First-principles data

According to GGA-PBEsol, AlNaTe2 [P-3m1] has a bulk modulus of 38 GPa.
According to r²SCAN+rVV10, InK2NaP2 [Ibam] has a bulk modulus of 28 GPa.
According to GGA-PBEsol, CoMg2MnN2Ni4 [I4/mmm] (remark: not the ground state; doubtful: two programs disagree under PBEsol) has a bulk modulus of 176 GPa.
According to GGA-PBEsol, GaO6SbTe [P312] has a bulk modulus of 58 GPa.
At the PET-MAD-S 1.6 (machine-learned potential) level, NbP4 [C2/c] shows a bulk modulus of 122 GPa.
At the r²SCAN+rVV10 level, ordered BaTe0.5Se0.25S0.25 [P2/m] shows a bulk modulus of 37 GPa.
At the N12 level, B2In2PSb3 [P-4m2] shows a bulk modulus of 71 GPa.
At the r²SCAN+rVV10 level, Ga4MgMnSe8 [P-4] shows a bulk modulus of 41 GPa.